Simulation summary

## C15 TaCo₂
B3LYP results
remark: in its own antiferromagnetic order
total magnetic moment: 0.00 μB per formula unit

## Li3PO2F4 in I-42m
hybrid DFT (HSE06) results
total magnetic moment: 0.00 μB per formula unit